BaBiO3 in #146; DFT-r2SCAN; VB1–VB2 splitting: 0.93 eV
C30H46 in P-1; r2SCAN+rVV10; VB1–VB2 splitting: 0.38 eV
CdBe2Se3 in #43; DFT-r2SCAN; VB1–VB2 splitting: 0.00 eV
PrNdO2S in P3m1; DFT-r2SCAN; VB1–VB2 splitting: 0.00 eV
Li6UO6 in #166; DFT-r2SCAN; VB1–VB2 splitting: 0.00 eV
Zn4ZrTiO8 in #12; DFT-r2SCAN; VB1–VB2 splitting: 0.16 eV
KLiPa2S6 in #146; r2SCAN+rVV10; VB1–VB2 splitting: 0.00 eV
Na2S2O8 in #2; DFT-r2SCAN; VB1–VB2 splitting: 0.17 eV
Pb3SeS2 in #15; r2SCAN+rVV10; VB1–VB2 splitting: 0.47 eV
SnH4 in C2/c; r2SCAN+rVV10; VB1–VB2 splitting: 0.14 eV
C6H11BrN2O in #2; r2SCAN+rVV10; VB1–VB2 splitting: 0.43 eV
C14H12CdN4OS2 in C2/c; r2SCAN+rVV10; VB1–VB2 splitting: 0.00 eV
Ca5MgTe6 in #12; r2SCAN+rVV10; VB1–VB2 splitting: 0.00 eV
Bi2PoSe2 in #160; r2SCAN+rVV10; VB1–VB2 splitting: 0.48 eV
RbLaHgSe3 in Cmcm; r2SCAN+rVV10; VB1–VB2 splitting: 0.00 eV
CsNd(SeO3)2 in #15; DFT-r2SCAN; VB1–VB2 splitting: 0.00 eV